Calculated properties

Compound & Space group & Theory & Remark & Result \\
\hline
CH7P7S4 & Pc & rVV10 & - & unit cell volume (38 atoms) 678.6 Å³ \\
Ca₂BiScO₆ & P2₁/c & HSE06 & - & cell volume V (Z = 2) 255.6 Å³ \\
Y₅Ga₃Ge & Cm & r2SCAN & - & cell volume (Z = 2) 441.7 Å³ \\
GeSSe & Cc & SevenNet-0 (machine-learned potential) & doubtful: it relaxed to a cell whose proportions differ from the given one's by over 8% & conventional cell volume (Z = 4) 329.2 Å³ \\